ScTe5 (Cmcm)
functional: r²SCAN+rVV10
shear modulus: 12 GPa
Young's modulus: 30 GPa

C20H31N8O11V3Zn2 (P1), (010) surface, ending in half a plane of H over N, from the bulk band edges
functional: r²SCAN+rVV10
surface electron affinity: 3.6 eV

GdFeO3 perovskite
functional: LAK
remark: in its own antiferromagnetic order
magnetic moment: 0.0 μB/atom
observed: saturation moment per atom = 0.0098 μB (orthoferrite, in a saturating field, weak ferromagnetic moment of canted antiferromagnet)

aragonite CaCO3, V(Ca) center, at the defect's most favorable μ limit
functional: r²SCAN with HSE06 band edges
remark: further charges may be stable
formation energy with Fermi level at valence band top (charge -1): 4.28 eV
formation energy with Fermi level at valence band top (charge -2): 6.49 eV

rock salt YN (Fm-3m, no. 225), neutral V(Y) center, Y-rich
functional: r2SCAN
unrelaxed formation energy: 10.79 eV

NbGeSb (P4/nmm)
functional: r2SCAN
electrons per atom (filled shells, Sb 5s): 1.5
band centre from the Fermi level (filled shells, Sb 5s): -10.01 eV
electrons per atom (filled shells, Sb 5p): 3.3
band centre from the Fermi level (filled shells, Sb 5p): -3.70 eV

cubic RuNi3Si8 (Pm-3m, no. 221), under biaxial strain of +2.4% in the (001) plane
functional: PBEsol
density of states within about 0.4 eV of the Fermi level: 0.251 states/eV per atom
mean in-plane stress, positive in tension: 3.846 GPa

rhombohedral KSbTe2 (R3m, no. 160), cell parameters taken from RbSbTe2
functional: r2SCAN
bulk modulus: 22 GPa

Sc2Hf6Zr (C2/m)
functional: r2SCAN
quadrupole coupling size (Zr): 31.2 MHz
highest NQR line (Zr): 8.77 MHz

rhombohedral CaMn3Br8 (R-3m, no. 166)
functional: r²SCAN+U+rVV10
largest spin moment within a sphere: 4.57 μB

rhombohedral InHfS2 (R3m, no. 160)
functional: r2SCAN
states at the Fermi level per eV per atom of its element (In 5s): 0.090
states at the Fermi level per eV per atom of its element (In 5p): 0.54
states at the Fermi level per eV per atom of its element (Hf 5d): 0.73
states at the Fermi level per eV per atom of its element (S 3p): 0.10

monoclinic K2SrCeO4 (P2/m, no. 10)
functional: r2SCAN
electron density of states mass: 22 m_e
effective density of conduction states at 300 K: 2.5e+21 per cm³
distance to the next conduction band: 0.07 eV
hole mass: 3.7 m_e
hole density of states mass: 7.5 m_e
effective density of valence states at 300 K: 5.2e+20 per cm³